r2SCAN+rVV10 gives V2OS3 (P-1) a cell volume (48 atoms) of 782.4 Å³ and a volume per atom of 16.30 Å³.
r²SCAN gives orthorhombic Al3RbP6O20 (#20) a volume of the unit cell (120 atoms) of 1532 Å³.
DFT-LDA predicts that Hf4Ta3 (Imm2) has a unit cell volume (14 atoms) of 268.8 Å³ and a volume per atom of 19.20 Å³.
r²SCAN predicts that famatinite-type Ga3InP4 has a unit-cell volume of 344.1 Å³ and a number of formula units Z of 2.
PET-OMat-S+D3(BJ) (machine-learned potential) gives hexagonal Na2Cs4AsP (#187) a conventional cell volume of 313.1 Å³ and a number of formula units Z of 1.
DFT-LDA predicts that B2 ruthenium monoaluminide (#221) has a unit cell volume (Z = 1) of 25.79 Å³ and a volume per atom of 12.90 Å³.
r²SCAN predicts that rhombohedral RbSiF5 (#155) has a volume of the unit cell (hexagonal axes) of 350.1 Å³, a number of atoms in the cell of 21 and a volume per atom of 16.67 Å³.
MACE-MPA-0 (machine-learned potential) predicts that Sb2CuSn (Fm-3m) has a volume of the conventional unit cell of 381.6 Å³ and a number of atoms in the cell of 16.